DFT results

- Ba₂LaO₄Sr in P2/m: DFT (r2SCAN) Ba 5d contribution to N(E_F) in states per eV per Ba atom 0.60, Sr 4d contribution to N(E_F) in states per eV per Sr atom 0.15, La 5d contribution to N(E_F) in states per eV per La atom 0.31, La 4f contribution to N(E_F) in states per eV per La atom 0.057, O 2p contribution to N(E_F) in states per eV per O atom 0.022
- In₃Pt₇ in C2/m: DFT-PBEsol V/N 16.2 Å3/atom
- Fm3̄m SrS (100) covered by Fm3̄m ZrC (100): r²SCAN+rVV10 (remark: this method failed a lab check: work of separation) work of separation per unit area 0.59 J m-2
- AuHfTi in P3̄m1: DFT-PBEsol lowest zone-center optical phonon frequency (negative if imaginary) 59.36 cm^-1
- Re₂V in Fd3̄m: LDA (VWN) net spin moment 0.10 μB/atom
- Pu₃Rb₄Se₈Th in R3̄m: r²SCAN+rVV10 DOS(E_F) 0.59 per eV per atom
- Cu₂InTa in Fm3̄m, under biaxial strain of +3% in the (110) plane: vdW-DF3-opt1 DOS within ~0.2 eV of E_F 0.523 states/eV per atom, average Fermi velocity 3.223 10⁵ m/s
- HfRhZnZr in P4mm: DFT (r2SCAN) lightness (L*) 79, CIE 1976 a* coordinate -2, CIELAB b* 6, C* 6